Calculated properties

## orthorhombic Rb₂TiSe₃ in #63
HSEsol results
unit-cell volume: 750.7 Å³
number of atoms in the cell: 24

## cubic ZrAl₆ in #225
r²SCAN results
unit cell volume (Z = 4): 520.4 Å³

## cubic Cs₂CuMoCl₆ in #225
HSE06 results
unit cell volume (Z = 4): 1061 Å³
volume per atom: 26.52 Å³

## tetragonal Sc₄CS₃ in #139
SevenNet-l3i5 (machine-learned potential) results
unit cell volume (Z = 2): 266.7 Å³

## rhombohedral Cd₅PbSSe₅ in #146
HSE06 results
unit-cell volume (hexagonal axes): 1078 Å³
number of formula units Z: 3

## hexagonal MoSiC₂ in #186
PET-OMAD-S (machine-learned potential) results
unit cell volume (Z = 2): 91.54 Å³

## tetragonal CrFeB₂ in #109
PBE results
unit cell volume: 131.7 Å³
number of formula units Z: 4

## tetragonal Sr₂HfZrS₂O₄ in #87
LDA results
unit cell volume (20 atoms): 326.8 Å³

## orthorhombic Ge₇Si in #38
GFN1-xTB (tight binding) results
volume of the unit cell (16 atoms): 384.8 Å³

## Zn4Cd6SeSTe8 in P1
PET-MAD-S 1.6 (machine-learned potential) results
unit-cell volume: 613.9 Å³
number of atoms in the cell: 20
volume per atom: 30.69 Å³

## tetragonal RbClF in #139
PBEsol+D3 results
unit-cell volume: 285.9 Å³
number of atoms in the cell: 12

## orthorhombic Ca₂Pd₂Zn in #71
PBEsol results
unit cell volume: 206.9 Å³
number of atoms in the cell: 10
volume per atom: 20.69 Å³

## SeO2 in P212121
rev-vdW-DF2 results
unit-cell volume (12 atoms): 173.9 Å³

## orthorhombic MgHN in #40
PET-MAD-S 1.6 (machine-learned potential) results
volume of the unit cell (12 atoms): 114.4 Å³

## AlCu in P-6m2
LDA results
unit cell volume (2 atoms): 25.62 Å³

## monoclinic Ti₈C₃N₄ in #12
r²SCAN results
conventional cell volume (30 atoms): 310.8 Å³

## KO3Cl in R3m
PET-MAD-S 1.6 (machine-learned potential) results
remark: doubtful: it relaxed to a cell whose proportions differ from the given one's by over 8%
unit cell volume (hexagonal axes, 15 atoms): 244.3 Å³

## orthorhombic Ba₂ZnBi₂ in #72
r2SCAN+rVV10 results
cell volume: 744.4 Å³
number of atoms in the cell: 20

## monoclinic MgCd₃HgO₅ in #8
optPBE-vdW results
volume of the unit cell (20 atoms): 266.3 Å³

## hexagonal IrB in #187
SevenNet-0 (machine-learned potential) results
cell volume: 21.94 Å³
number of formula units Z: 1

## PbCdSSe in Pmm2
r²SCAN results
unit-cell volume: 128.4 Å³
number of atoms in the cell: 4

## sinoite (Si₂N₂O)
LDA results
volume of the conventional unit cell: 235.0 Å³
number of atoms in the cell: 20

## orthorhombic BaTm₂Se₄ in #62
r2SCAN+rVV10 results
unit cell volume: 776.2 Å³
number of formula units Z: 4

## monoclinic WTiO₄ in #14
PET-OMat-S (machine-learned potential) results
cell volume (Z = 2): 138.9 Å³
volume per atom: 11.58 Å³

## rhombohedral AgIrS₂ in #166
HSE06 results
volume of the unit cell (hexagonal axes): 211.1 Å³
number of atoms in the cell: 12
volume per atom: 17.59 Å³

## trigonal ScLuO₃ in #164
PBEsol results
volume of the unit cell: 115.3 Å³
number of formula units Z: 2

## cubic Na₃SF in #221
HSE06+D3 results
volume of the conventional unit cell: 79.25 Å³
number of atoms in the cell: 5

## hexagonal MnPtGa in #194
HSE06 results
conventional cell volume (Z = 2): 93.00 Å³
volume per atom: 15.50 Å³

## Ga2AlN3 in P3m1
PET-MAD-S 1.6 (machine-learned potential) results
volume of the unit cell: 66.38 Å³
number of atoms in the cell: 6

## hexagonal Y₂Sn in #189
r²SCAN results
volume of the conventional unit cell (Z = 3): 264.1 Å³

## HfW2C2 in C2/m
HISS results
unit cell volume (10 atoms): 121.1 Å³

## Li4Zn(AsO4)2 in P21/c
r2SCAN+U results
unit cell volume (Z = 4): 700.2 Å³